Calculated properties

Calculations on ordered Hf2CoAs0.75P0.25 (space group Cm, no. 8) with r2SCAN meta-GGA yield a volume of the unit cell (32 atoms) of 537.0 Å³.